Pd8PtAs2 [C2/m]
functional: r²SCAN
mean net atomic charge of Pd from Bader analysis: -0.03 e
mean net atomic charge of Pt from Bader analysis: -0.29 e
mean net atomic charge of As from Bader analysis: 0.25 e

Ti8Sn2C3N3 [P-3m1]
functional: r²SCAN
mean net atomic charge of Ti from Bader analysis: 1.63 e
mean net atomic charge of Sn from Bader analysis: -0.88 e
mean net atomic charge of C from Bader analysis: -1.90 e
mean net atomic charge of N from Bader analysis: -1.87 e

LaY2In6 [P6/mmm]
functional: r²SCAN
mean net atomic charge of La from Bader analysis: 1.16 e
mean net atomic charge of Y from Bader analysis: 1.42 e
mean net atomic charge of In from Bader analysis: -0.67 e

Cu$_{2}$PbCaF$_{8}$ [I-4]
functional: r2SCAN+U
mean net atomic charge of Ca from Bader analysis: 1.71 e
mean net atomic charge of Pb from Bader analysis: 1.65 e
mean net atomic charge of Cu from Bader analysis: 1.41 e
mean net atomic charge of F from Bader analysis: -0.77 e